Computed values

At the LDA level, rock-salt TiN ((111)-plane biaxial strain: +2.4%, cell clamped out of plane) shows a resistivity times mean free path, ρλ (in the basal plane) of 6.168 10⁻¹⁶ Ω m², a resistivity times mean free path, ρλ (along c) of 5.878 10⁻¹⁶ Ω m², an energy relative to the unstrained cell of 23.31 meV/atom and a mean in-plane stress, positive in tension of 16.48 GPa.